Simulation summary

## tetragonal Na$_{2}$Mg$_{2}$PSb (space group P4mm)
BLYP results
calculated bandgap: 0.82 eV

## Y2TeS2 (space group Immm)
a fit to the RPA's screening (on r2SCAN's bands) results
screening parameter: 1.21 Å⁻¹

## tetragonal Pb$_{3}$SiO$_{5}$ (space group I4/mcm), at the lattice parameters of Ba$_{3}$SiO$_{5}$
RS-DDH results
calculated bandgap: 2.82 eV

## orthorhombic Na$_{2}$BrCl (space group Cmmm)
MS1 results
heat of formation: -1.77 eV per atom

## tetragonal RbMgP (space group P4/nmm)
r2SCAN+rVV10 results
per-axis rms displacement of Rb atoms from equilibrium at 0 K: 0.052 angstrom
per-axis rms displacement of Mg atoms from equilibrium at 0 K: 0.057 angstrom
per-axis rms displacement of P atoms from equilibrium at 0 K: 0.053 angstrom

## zinc telluride, Ti on the Zn site (TiZn), 1 in every 16 substituted
PBEsol+DMFT results
largest screened d-shell local moment in the paramagnetic phase: 1.955 μ_B
largest instantaneous d-shell magnetic moment: 2.160 μ_B

## monoclinic LaAgSnTe$_{3}$ (space group P2$_{1}$/m)
r2SCAN + SOC results
remark: The undoped crystal's own electrons and holes change the coefficient by 10 μV/K or more up to 10¹⁸ per cm³ at 900 K, and the second set's often at heavier doping and lower temperature too. Those values hang on the gap, and on giving electrons and holes the same relaxation time. r2SCAN usually makes a gap too narrow. HSE06 gives these bands a gap of 1.11 eV
intrinsic Seebeck coefficient at 600 K with DOS scattering: 691 μV K⁻¹
intrinsic Seebeck coefficient at 900 K with DOS scattering: 469 μV K⁻¹

## orthorhombic Mg$_{5}$Pt$_{6}$Cu (space group Immm)
r2SCAN meta-GGA results
spectral width of the hyperbolic regime: 0.00 eV
avg. Im ε$_{inter}$ for λ from 800 to 2500 nm: 21

## hexagonal Y$_{3}$PdAl$_{3}$Si$_{2}$ (space group P$\bar{6}$2m)
HSE06 hybrid DFT results
D(E) averaged from about 0.2 eV below to about 0.2 eV above E$_{F}$: 0.326 states/eV per atom
Voigt–Reuss–Hill shear modulus: 66.85 GPa
E$_{VRH}$: 164.2 GPa
stiffness matrix element C11: 163.7 GPa
stiffness matrix element C12: 70.65 GPa
stiffness matrix element C13: 61.10 GPa

## rhombohedral InYTe$_{2}$ (space group R3m), at the lattice parameters of InBiTe$_{2}$
DFT (PBEsol) results
D(E) averaged from about 0.2 eV below to about 0.2 eV above E$_{F}$: 0.068 states/eV per atom

## tetragonal InMoSbO$_{6}$ (space group P4$_{2}$nm)
r2SCAN meta-GGA results
hole effective mass m$_{h}$* in the (001) plane: 7.0 mₑ
hole eff. mass (c direction): 24 mₑ

## Sn3SbF9 (space group Pbcm)
r2SCAN meta-GGA results
RMS atomic displacement (F, a axis, 298 K): 0.207 angstrom
√⟨u_b²⟩ of F at 298 K: 0.176 angstrom
rms thermal displacement of F atoms parallel to c at 298 K: 0.188 angstrom

## hexagonal CoAlB (space group P$\bar{6}$2m)
r2SCAN meta-GGA results
heat of formation: -0.28 eV per atom

## monoclinic MoO(PO$_{4}$) (space group Cc), 600 K
r2SCAN+U results
50% thermal conductivity accumulation frequency: 67 cm⁻¹
90% thermal conductivity accumulation frequency: 313 cm⁻¹

## monoclinic Li$_{3}$Y$_{2}$AlS$_{6}$ (space group C2/m)
r2SCAN + SOC results
VB spin splitting: 0.00 meV
α (VB spin splitting): 0.00 eV Å
conduction-electron spin splitting: 0.00 meV
spin-splitting strength α in the conduction band: 0.00 eV Å

## tetragonal Mn$_{2}$Co$_{5}$Pt (space group P4mm)
DFT-LDA results
calculated bandgap: 0.00 eV

## cubic CuInSn (space group F$\bar{4}$3m)
r2SCAN meta-GGA results
plasma energy ħω_p: 7.72 eV
Fermi velocity v$_{F}$ (rms): 11.7 ×10⁵ m/s
electrical resistivity times electron MFP: 10.2 ×10⁻¹⁶ Ω m²

## CuAlTeSe (space group I212121), (011) surface, ending in Te over Al, from the bulk band edges
HSE06 hybrid DFT results
surface ionization energy: 5.58 eV

## triclinic C$_{15}$H$_{16}$N$_{2}$O$_{4}$ (space group P$\bar{1}$)
r2SCAN+rVV10 results
average electron effective mass: 3.90 mₑ

## tetragonal Ti$_{2}$Mo$_{2}$GeSi (space group P4mm), at the lattice parameters of Ti$_{2}$V$_{2}$GeSi
OFR2 results
D(E) averaged from about 0.2 eV below to about 0.2 eV above E$_{F}$: 0.588 states/eV per atom

## P63/mmc Ti(10-10) on Pbam PbZrO3(011)
r2SCAN+rVV10 results
remark: this method failed a lab check: work of separation
work per unit area to separate the interface into two free surfaces: 3.41 J/m²

## ScTaFe2 (space group P4/mmm)
r2SCAN meta-GGA results
principal component of the electric field gradient at the scandium site: -1.16 ×10²¹ V/m²
asymmetry parameter η of the Sc EFG tensor: 0.00
magnitude of the Sc quadrupole coupling constant: 6.16 MHz
Sc NQR frequency ν$_{NQR}$ (highest line): 1.32 MHz
principal component of the electric field gradient at the tantalum site: 8.97 ×10²¹ V/m²
asymmetry parameter η of the Ta EFG tensor: 0.00

## marcasite-type ruthenium diarsenide (space group Pnnm)
r2SCAN meta-GGA results
RMS atomic displacement (Ru, a axis, 298 K): 0.053 angstrom
√⟨u_b²⟩ of Ru at 298 K: 0.051 angstrom
rms thermal displacement of Ru atoms parallel to c at 298 K: 0.050 angstrom
RMS atomic displacement (As, a axis, 298 K): 0.056 angstrom
√⟨u_b²⟩ of As at 298 K: 0.058 angstrom
rms thermal displacement of As atoms parallel to c at 298 K: 0.063 angstrom

## rhombohedral Bi$_{2}$SeS$_{2}$ (space group R$\bar{3}$m), start: r²SCAN, carriers: electrons
G₀W₀@r2SCAN, with spin-orbit coupling where it matters, at 300 K results
electron DOS effective mass (G0W0): 0.25 mₑ